Task: estimate the r2SCAN+D4 result for skippenite (Bi<sub>2</sub>TeSe<sub>2</sub>) (R-3m, rhombohedral).
Answer: cell volume (hexagonal axes, Z = 3) 468.8 Å³ and volume per atom 31.25 Å³

Q: What does MACE-MPA-0 (machine-learned potential) give for orthorhombic LaZnSi (F222, orthorhombic)?
A: The cell volume is 538.3 Å³, the number of formula units Z is 8 and the volume per atom is 22.43 Å³.